DFT results

InGa2B2P5 [R3m]
functional: PET-OMAD-S (machine-learned potential)
lowest q = 0 optical phonon frequency ν_opt (minus sign if imaginary): 52.49 cm-1

Ca3Ag8 [Im-3m]
functional: r²SCAN
ε1 at 633 nm: -13
absorptive part ε2 of the complex permittivity for 633 nm light: 7.6

UO2Cl2 [Pnma], F on O's site, site 4c at 0.3 0.25 0.94
functional: r²SCAN with HSE06 band edges
remark: further charges may be stable
full width at half maximum of the emission band at 300 K for electron capture at charge +1: 0.50 eV

Ba3Ge2N2 [P21/m], (001) surface, ending in BaGe over N
functional: r²SCAN+rVV10
azimuthally averaged tensile surface stress: 0.4 N/m

PtPd3Te8 [P-3m1]
functional: vdW-DF2
density of states within about 0.4 eV of the Fermi energy: 0.462 states/eV per atom

VRuRhGa intermetallic [F-43m]
functional: r²SCAN
mass per unit volume: 10 g cm⁻³

BaIrGa4 intermetallic [Pmma]
functional: r²SCAN
spectral reflectance R(λ) at 450 nm: 49 %
spectral reflectance R(λ) at 550 nm: 52 %
spectral reflectance R(λ) at 633 nm: 49 %
spectral reflectance R(λ) at 650 nm: 49 %

strontium niobium oxide SrNb5O8 [P4/m]
functional: r²SCAN
G-modulus: 83.4 GPa
E: 218 GPa
Poisson's ratio (μ): 0.31
mass per unit volume: 6.39 g cm⁻³
K: 186 GPa
universal anisotropy: 1.3

rhombohedral tetraboron carbide [R-3m], based on the r2SCAN crystal structure
functional: mBJ
calculated E_gap: 2.13 eV
experimental value: band gap 2.0 eV (icosahedral)

SnSbAs [P3m1]
functional: r²SCAN+rVV10
density of states at the Fermi level with spin-orbit coupling: 0.54 per eV per atom

ZrTaRu2 intermetallic [P4/mmm]
functional: r²SCAN
spontaneous magnetization: 0.072 T
spin polarization of the density of states at the Fermi level: 39 %

Mn2TiGa intermetallic [Fm-3m]
functional: r²SCAN
ε1 at 633 nm: -2.8
absorptive part ε2 of the complex permittivity for 633 nm light: 17